* barium platinum tin germanide (BaPtSn2Ge) [I4mm]: r2SCAN Pt–Ge nearest-neighbor distance 2.47 Å, Pt–Sn nearest-neighbor distance 2.70 Å, Ba–Ge nearest-neighbor distance 3.52 Å
* LaPuH2I4 [P-6m2]: r²SCAN+rVV10 volume per atom 28.8 Å3/atom
* Fe2RhPt intermetallic [P4/mmm], (111) surface plane, Fe2RhPt-terminated, with Fe2RhPt beneath: r2SCAN outward displacement of the outermost Rh atoms relative to the slab centre -0.08 Å, outward displacement of the outermost Pt atoms relative to the slab centre -0.04 Å, outward displacement of the outermost Fe atoms relative to the slab centre 0.01 Å
* LaPdBeN [P4/nmm]: r2SCAN ħω_p 4.64 eV, Fermi-surface rms average of vF 7.20 ×10⁵ m/s, ρ0λ product 17.1 ×10⁻¹⁶ Ω m², smallest intraband plasma frequency 4.10 eV, maximum plasma frequency 4.89 eV, ρλ product along the best axis 15.6 ×10⁻¹⁶ Ω m²